Simulation summary

Formula; Space group; Functional; Remark; Mixing energy relative to Ba2CrNbO6 and Ba2CrNbS6 in the Fm-3m structure [meV/atom]
Ba2CrNbS5O; I4mm; LAK; "not the ground state; doubtful: it includes the strain energy of another functional's geometry"; 31.25